Simulation summary

HfZrTi$_{2}$Te$_{6}$ (space group Pm) by GGA-PBEsol -> unit cell volume 251.9 Å³, number of formula units Z 1, volume per atom 25.19 Å³
HfZr2TiO8 (space group Pmm2) by LDA -> unit cell volume 125.2 Å³, number of atoms in the cell 12
GaB$_{5}$N$_{3}$As$_{3}$ (space group Cm) by PET-OMAD-S (machine-learned potential) -> unit cell volume (24 atoms) 252.4 Å³
SrZn2PbTeSe3 (space group Pm) by HSE -> unit cell volume 233.1 Å³, number of formula units Z 1
NbP$_{2}$ (space group C2/m) by r²SCAN -> unit cell volume (Z = 4) 193.1 Å³
LiTiIrSn (space group F$\bar{4}$3m) by r²SCAN -> unit cell volume 247.5 Å³, number of formula units Z 4
CuAg2O (space group C2/m) by HSE -> unit cell volume (Z = 4) 224.5 Å³
IrRh$_{3}$Al$_{4}$ (space group Im$\bar{3}$m) by GGA-PBE -> unit cell volume (16 atoms) 217.8 Å³
BaCa2Sb2 (space group P-3m1) by r²SCAN -> unit cell volume 196.2 Å³, number of formula units Z 1
Cs$_{2}$CdGeTe$_{4}$ (space group I$\bar{4}$2m) by r²SCAN -> unit cell volume 631.5 Å³, number of atoms in the cell 16, volume per atom 39.47 Å³
Ti$_{6}$MoCu (space group Pmmm) by MACE-MPA-0 (machine-learned potential) -> unit cell volume (8 atoms) 128.7 Å³
MgSnP2 (space group I-42d) by r2SCAN+rVV10 -> unit cell volume (16 atoms) 396.8 Å³
Sr$_{3}$MoO$_{6}$ (space group R$\bar{3}$) by r²SCAN -> unit cell volume (hexagonal axes, 60 atoms) 955.8 Å³
PtNiGeSi (space group Pmc2$_{1}$) by MACE-MPA-0 (machine-learned potential) -> unit cell volume (8 atoms) 115.9 Å³
AlN (space group P4$_{2}$/mnm) by r2SCAN+D3(BJ) -> unit cell volume (Z = 4) 85.68 Å³
Sn$_{3}$SiO$_{8}$ (space group R$\bar{3}$) by GGA-PBEsol -> unit cell volume (hexagonal axes) 364.7 Å³, number of atoms in the cell 36